Calculations on orthorhombic Ca3HLiP2 [Pnma] with DFT (r2SCAN) yield an E above hull of 0.0 meV/atom, a crystal binding energy relative to isolated atoms of 3.59 eV atom⁻¹ and a density of 2.33 g cm⁻³.
Calculations on tetragonal AgIn3P2Te2 [P-4m2] with r2SCAN+rVV10 yield an E above hull of 25 meV/atom, a crystal binding energy relative to isolated atoms of 3.22 eV atom⁻¹, a density of 5.47 g cm⁻³ and a formation energy E_f calculated with spin–orbit coupling (SOC) of -0.312 eV atom⁻¹.
With r2SCAN+rVV10, we obtain for monoclinic C3H6ClNO [P21/c] an E above hull of 199 meV/atom, a crystal binding energy relative to isolated atoms of 4.26 eV atom⁻¹ and a density of 1.52 g cm⁻³.
Calculations on cubic Ag3NaTe4Zr [P-43m] with r2SCAN+rVV10 yield an E above hull of 45 meV/atom, a crystal binding energy relative to isolated atoms of 3.52 eV atom⁻¹, a density of 5.48 g cm⁻³ and a formation energy E_f calculated with spin–orbit coupling (SOC) of -0.553 eV atom⁻¹.
With r2SCAN+rVV10, we obtain for triclinic F6HRu [P-1] an E above hull of 24 meV/atom, a crystal binding energy relative to isolated atoms of 3.64 eV atom⁻¹ and a density of 3.86 g cm⁻³.
With r2SCAN+rVV10, we obtain for monoclinic ordered Cs0.5Li1.5NpS3 [C2/m] an E above hull of 101 meV/atom, a crystal binding energy relative to isolated atoms of 4.46 eV atom⁻¹, a density of 4.44 g cm⁻³ and a formation energy E_f calculated with spin–orbit coupling (SOC) of -1.605 eV atom⁻¹.
With DFT (r2SCAN), we obtain for tetragonal F2Mg [I41/amd] an E above hull of 41 meV/atom, a crystal binding energy relative to isolated atoms of 4.95 eV atom⁻¹ and a density of 2.88 g cm⁻³. Measurements on F2Mg (P42/mnm) find a cohesive energy of 363.7 kcal/mol (298 K). Measurements on F2Mg (tetragonal, P42/mnm) find a density of 3.177 g/cm³ (single crystal, 298 K).
With r2SCAN+rVV10, we obtain for Ag3Cr(NH3)6(CN)6·2H2O [P-1] an E above hull of 151 meV/atom, a crystal binding energy relative to isolated atoms of 4.04 eV atom⁻¹ and a density of 2.40 g cm⁻³.
Calculations on orthorhombic Ba2ClSb [Pnma] with r2SCAN+rVV10 yield an E above hull of 24 meV/atom, a crystal binding energy relative to isolated atoms of 4.12 eV atom⁻¹, a density of 4.58 g cm⁻³ and a formation energy E_f calculated with spin–orbit coupling (SOC) of -1.981 eV atom⁻¹.
Calculations on MgSe [R3m] with r2SCAN+rVV10 yield an E above hull of 20 meV/atom, a crystal binding energy relative to isolated atoms of 3.71 eV atom⁻¹ and a density of 3.29 g cm⁻³. Experiment gives MgSe (cubic) a density of 4.2 g/cm³. Experiment gives MgSe (phase not stated) a cohesive energy of 662 kJ/mol (heats of formation).
Calculations on monoclinic BrCl4NaU [C2/m] with r2SCAN+U yield an E above hull of 40 meV/atom and a density of 3.16 g cm⁻³.
Calculations on Ag2InGaTe4 [I-42m] with r2SCAN+rVV10 yield an E above hull of 18 meV/atom, a crystal binding energy relative to isolated atoms of 3.05 eV atom⁻¹, a density of 5.96 g cm⁻³ and a formation energy E_f calculated with spin–orbit coupling (SOC) of -0.289 eV atom⁻¹.